With r2SCAN, we obtain for Y2Rh2Si in C2/c, No. 15 an Y 4d projected DOS at the Fermi level (states/eV per Y atom) of 0.77, a Rh 4d projected DOS at the Fermi level (states/eV per Rh atom) of 0.38 and a Si 3p projected DOS at the Fermi level (states/eV per Si atom) of 0.47.
With SevenNet-l3i5 (machine-learned potential), we obtain for the point defect H_O (site 1 of 4) in Sr3Sn2O7 in Cmcm, No. 63 (substituted fraction x = 1/28) a ΔE_sub of 3.5 eV.
Calculations on Ti2Zn5Al in Pbam with r2SCAN yield a formation energy of -0.3 eV/atom.
With r2SCAN, we obtain for the (20-1) facet of La3Rh2Ge4 in C2/m, No. 12 a surface energy per unit area of 1.1 J m-2.
With r2SCAN, we obtain for MnRhGe in P-62m a mean imaginary part of the interband dielectric function from 800 to 2500 nm of 26.
Calculations on the (001) surface of C4H8Cl2NpO3 in C2/c (ending in HCl over H) with r²SCAN+rVV10 yield an energy of occupied surface states above the valence band maximum of 0.38 eV and an azimuthally averaged tensile surface stress of 0.1 N/m.
Calculations on K3IrCl6 in P2_1/c, No. 14 with r²SCAN+rVV10 yield a K 3p orbital occupancy per atom of 6.0, a K 3p-band center vs. VBM (occupied states) of -12.74 eV, an Ir 5d orbital occupancy per atom of 7.4, an Ir 5d-band center vs. VBM (occupied states) of -2.04 eV, a Cl 3p orbital occupancy per atom of 5.5 and a Cl 3p-band center vs. VBM (occupied states) of -2.93 eV.
With r²SCAN+rVV10 with HSE06 band edges, we obtain for Hg on Cd's site in HgCd2Te3 in Cmc21 (in the growth that favours it most) a formation energy with the Fermi level at midgap of 0.01 eV.